Task: estimate the r²SCAN result for yttrium scandium indium telluride (YSc$_2$In$_3$Te$_6$) (space group C2/m, #12).
Answer: E$_f$ -1.1 eV atom⁻¹

Q: What does r2SCAN+rVV10 give for intermetallic Sc$_5$Sn$_3$ (space group P6$_3$/mcm, #193)?
A: The E$_f$ is -0.8 eV atom⁻¹.

Q: What does HSE give for yttrium silver tin sulfide (YAgSn$_2$S$_4$) (space group P2/m, #10) (remark: doubtful: it includes the strain energy of another functional's geometry)?
A: The E$_f$ is -0.9 eV atom⁻¹.

Q: What does GGA-PBEsol give for silver tantalum telluride (AgTaTe$_3$) (space group Cmcm, #63)?
A: The E$_f$ is -0.2 eV atom⁻¹.

Task: estimate the r²SCAN result for Sr2NiPtAl4 (space group Amm2).
Answer: E$_f$ -0.7 eV atom⁻¹

Task: estimate the rev-vdW-DF2 result for zinc-blende BeSe.
Answer: E$_f$ -0.8 eV atom⁻¹

Q: What does WC give for magnesium mercury lead arsenide (MgHgPb$_2$As$_4$) (space group I$\bar{4}$, #82)?
A: The E$_f$ is 0.0 eV atom⁻¹.

Task: estimate the HSE result for AlGaHgSiAs$_4$ (space group Pc, #7).
Answer: E$_f$ -0.3 eV atom⁻¹